| Crystal | Symmetry | System | Theory | Remark | Lattice contribution to the thermal conductivity along a within one grain of size 100 nm [W/m·K] | Intragranular κ<sub>lat</sub> along the b axis (grain size 100 nm) [W/m·K] | κ<sub>L</sub> ∥ c (within one 100 nm grain) [W/m·K] |
|---|---|---|---|---|---|---|---|
| orthorhombic lithium indium disulfide | - | evaluated at temperature T = 300 K | r2SCAN | - | 3.1 | 3.0 | 3.7 |
| AgCuCdSnSe<sub>4</sub> | I-4 | evaluated at temperature T = 300 K | r2SCAN+rVV10 | - | 0.94 | 0.94 | 0.78 |
| Dy<sub>3</sub>GaO<sub>6</sub> | Cmc2<sub>1</sub> | evaluated at temperature T = 300 K | r2SCAN | - | 3.3 | 3.0 | 4.3 |
| MnInAlSe4 | I-4 | at 600 K | r2SCAN+rVV10 | - | 1.4 | 1.4 | 2.0 |
| Ca2Co3O8 | P-1 | at 300 K | r2SCAN+U | - | 12 | 12 | 8.2 |
| Cu<sub>2</sub>SiTe<sub>2</sub>Se | Cmc2<sub>1</sub> | evaluated at temperature T = 300 K | r2SCAN | - | 2.4 | 2.4 | 2.5 |
| Sc<sub>4</sub>SbN<sub>3</sub> | P6<sub>3</sub>/mmc | evaluated at temperature T = 300 K | r2SCAN | metallic, and in good metals electrons carry most of the heat; the lattice part leaves out scattering by electrons, so may be too high | 11 | 11 | 1.9 |
| cobalt metastannate | R3c | evaluated at temperature T = 600 K | r2SCAN+U | - | 4.3 | 4.3 | 4.5 |
| AgRuTeO<sub>6</sub> | P-31c | evaluated at temperature T = 300 K | r2SCAN | - | 5.9 | 5.9 | 1.4 |
| Ba<sub>4</sub>HfS<sub>6</sub> | R-3c | evaluated at temperature T = 300 K | r2SCAN+rVV10 | - | 1.1 | 1.1 | 1.5 |
| CaFe<sub>3</sub>O<sub>5</sub> | Cmcm | evaluated at temperature T = 600 K | r2SCAN+U | - | 3.4 | 2.4 | 2.4 |
| AlTaO4 | I41/a | at 600 K | r2SCAN | - | 4.0 | 4.0 | 3.8 |